Computed values

DFT-r2SCAN gives K3LiO6Se2 (space group P-3m1) an energy above the hull (EAH) of 40 meV atom⁻¹, an E_coh of 3.77 eV/atom and a density of 3.15 g/cm³.